{"formula": "monoclinic U-Mn compound UMn2", "sg": "C2/m, no. 12", "xc": "r2SCAN", "unit cell volume (Z = 2) [Å³]": 104.3, "volume per atom [Å³]": 17.39}
{"formula": "monoclinic Mg3CuCl8 (magnesium copper chloride)", "sg": "P2/m, no. 10", "xc": "PBE+D3(BJ)", "unit cell volume (12 atoms) [Å³]": 257.7, "volume per atom [Å³]": 21.48}
{"formula": "trigonal InAlP2 (indium aluminum phosphide)", "sg": "P3m1, no. 156", "xc": "PET-OMat-S (machine-learned potential)", "unit cell volume [Å³]": 93.99, "number of atoms in the cell": 4}
{"formula": "G-type cerium disilicate", "xc": "r2SCAN", "unit cell volume (44 atoms) [Å³]": 620.4}